r²SCAN predicts that Y2PdPt4Si3 [P-4m2] has a reflectance (450 nm) of 40 %, a reflectance (550 nm) of 45 %, a reflectance (633 nm) of 51 % and a reflectance (650 nm) of 53 %. MACE-MPA-0 (machine-learned potential) predicts that RhSn2 [No. 62] has a shear modulus (Hill average) of 27.42 GPa, a Young's modulus (Hill average) of 74.97 GPa, an energy relative to the Fddd structure of 61.34 meV/atom, a Poisson's ratio (Hill average) of 0.367, a longitudinal speed of sound in a polycrystal of 3.767 km/s and a transverse speed of sound in a polycrystal of 1.728 km/s.